DFT results

According to MACE-MPA-0 (machine-learned potential), PbGe2SiO8 (C2) has a conventional cell volume of 402.3 Å³, a number of formula units Z of 2 and a volume per atom of 16.76 Å³.
According to r2SCAN+D4, monoclinic NbTeSe (No. 12) has a conventional cell volume of 295.2 Å³ and a number of atoms in the cell of 12.
At the DFT-HSE06 level, Be4CdS5 (P3m1) shows a unit cell volume (20 atoms) of 323.8 Å³.
According to r2SCAN+rVV10, ilmenite-type TlSbO3 (R-3) has a unit-cell volume (hexagonal axes) of 516.9 Å³ and a number of atoms in the cell of 30.
According to DFT-PBEsol, orthorhombic Rb3I2Cl (No. 63) has a conventional cell volume (Z = 4) of 1052 Å³ and a volume per atom of 43.82 Å³.
At the DFT-r2SCAN level, Mg2GeO4 (Pnma) shows a unit cell volume of 304.6 Å³, a number of formula units Z of 4 and a volume per atom of 10.88 Å³.
At the DFT-r2SCAN level, orthorhombic Cd3ZnSe2Te2 (No. 35) shows a cell volume V of 483.8 Å³ and a number of formula units Z of 2.
According to r2SCAN+rVV10, tetragonal LaLuGe (No. 129) has a volume of the unit cell (6 atoms) of 162.4 Å³.
According to r2SCAN+D3(BJ), monoclinic Zr4Se3Te5 (No. 6) has a volume of the conventional unit cell of 348.1 Å³ and a number of formula units Z of 1.
At the DFT-r2SCAN level, rhombohedral ZnGeF4 (No. 166) shows a cell volume (hexagonal axes) of 725.8 Å³ and a number of formula units Z of 9.
According to r2SCAN+rVV10, cubic In3GaP4 (No. 215) has a unit cell volume of 192.3 Å³ and a number of formula units Z of 1.
According to DFT-r2SCAN, tetragonal Nb5Co9Ga3Ge2 (No. 119) has a cell volume (38 atoms) of 508.8 Å³ and a volume per atom of 13.39 Å³.
At the DFT-r2SCAN level, Mn2Co3Pd7 (P-3m1) shows a volume of the unit cell of 169.2 Å³ and a number of atoms in the cell of 12.
According to r2SCAN+D3(BJ), Ca2Al2O5 (Ima2) has a unit cell volume of 401.7 Å³, a number of formula units Z of 4 and a volume per atom of 11.16 Å³.
At the DFT-r2SCAN level, cubic Mg4SiGeO8 (No. 216) shows a unit cell volume (56 atoms) of 541.4 Å³.
At the r2SCAN+U level, triclinic CeB2O4Cl (No. 2) shows a cell volume (Z = 2) of 213.8 Å³.